compound, space group, theory, CIELAB lightness L*, a* coordinate in CIELAB color space, color parameter b*, CIELAB chroma C*
Au₂LaZn₃, No. 191, DFT-r2SCAN, 84, -5, 12, 13
Au3ZnGa, P21/m, DFT-r2SCAN, 90, 0.00, 3, 3
Al₂Cu₇Y₃, No. 166, DFT-r2SCAN, 82, -1, 18, 18
CrFeNb₂, No. 225, DFT-r2SCAN, 84, 2, 4, 5
Au₅Ba₆Bi, No. 71, DFT-r2SCAN, 72, -2, 15, 15
MgTa2Ir3, P4/mmm, DFT-r2SCAN, 77, 1, -3, 3
IrMg₂Rh₂Zn₅, No. 127, DFT-r2SCAN, 72, -1, -2, 3
Fe₆GaSi, No. 123, DFT-r2SCAN, 84, -1, 9, 9
Bi₃C₂Sc₆, No. 139, DFT-r2SCAN, 70, 1, -4, 4
δ-Al₃Pd₂, No. 164, DFT-r2SCAN, 77, -2, 14, 14
AsSeZr, No. 129, DFT-r2SCAN, 70, 1, -3, 4
Al₂Au₄Cu, No. 166, DFT-r2SCAN, 86, 9, 6, 11
Ac₄CdMg₃, No. 123, DFT-r2SCAN, 83, 0.00, 0.00, 1
GaPt₄Sn₃Sr₂, No. 115, DFT-r2SCAN, 83, -2, 11, 12
MoMnIr2, P4/mmm, DFT-r2SCAN, 84, 0.00, -1, 1
Ti2CrGa, P4/mmm, DFT-r2SCAN, 78, 0.00, -4, 4
CoDyIn₅, No. 123, DFT-r2SCAN, 84, -4, 1, 4
Au₂PdSn₆, No. 12, DFT-r2SCAN, 87, -1, -1, 1
L21 GaNi₂Ta, -, DFT-r2SCAN, 74, -6, 1, 6
Ir₃MgP₂, No. 12, DFT-r2SCAN, 74, 1, 2, 3
CsCl-type RhYb, -, DFT-r2SCAN, 77, 2, 7, 7
FPSr, No. 63, DFT-r2SCAN, 65, -10, 40, 41
CuPtTi, No. 63, DFT-r2SCAN, 77, 1, 0.00, 1
Au₂Cu₉Pd, No. 123, DFT-r2SCAN, 85, 1, 8, 8